Computed values

According to r2SCAN+rVV10, C9H13Cl2N3O in P-1 has a DOS effective mass md* of the conduction band of 6.7 m_0, a Nc at 300 K of 4.3e+20 cm^-3, a gap to the next-higher conduction band of 0.26 eV, an effective mass of a hole (m*h) of 3.4 m_0, a hole density-of-states effective mass of 4.9 m_0 and a valence band effective density of states Nv at 300 K of 2.7e+20 cm^-3.

According to r²SCAN, NdMg2Cu9 in P63/mmc has an interband ε2 at 0.5 eV of 177, an interband ε2 at 0.75 eV of 85, an interband ε2 at 1 eV of 47, an interband ε2 at 1.25 eV of 28, an interband ε2 at 1.5 eV of 16 and an interband ε2 at 2 eV of 8.7.

According to r²SCAN, intermetallic V14MoAu in P4/mmm has a Fermi-level density of states g(EF) in the presence of SOC of 0.96 per eV per atom.

According to r2SCAN+rVV10, cesium gadolinium chloride (Cs3Gd2Cl9) in R-3c has a convex hull distance ΔE_hull of 1 meV atom⁻¹, an E_coh per atom of 4.22 eV atom⁻¹ and a mass per unit volume of 3.88 g/cc.

At the r²SCAN level, intermetallic Sr2CoCuSn4 in Amm2 shows a magnetization M of 0.00 μ_B/atom.

At the r²SCAN level, Fe2Ru3Si in P-3m1 shows a formation energy from the elements of -0.30 eV atom⁻¹.

At the r2SCAN with HSE06 band edges level, interstitial Li in Rb2ZnH4 in Pnma shows a no-phonon line energy for hole trapping by the defect in charge state 0 of 4.17 eV, a lattice reorganization energy λ (h⁺ capture, initial q = 0) of 0.67 eV, an emission peak energy for radiative hole capture in charge state 0 of 3.50 eV and a spectral width of the emission at T = 300 K (h⁺ capture, initial q = 0) of 0.55 eV.

At the HSE level, a N atom occupying an O lattice site in tungsten(VI) dichloride dioxide (WO2Cl2) in Pmc2_1 (Wyck. 2a, frac. coords. 0 0.49 0.48) shows a trap level Et − Ev (2+/3+) of 0.76 eV, a trap depth Ec − Et (2+/3+) of 2.43 eV, a trap level Et − Ev (+/2+) of 1.46 eV, a trap depth Ec − Et (+/2+) of 1.74 eV, a trap level Et − Ev (-/+) of 1.54 eV and a trap depth Ec − Et (-/+) of 1.66 eV.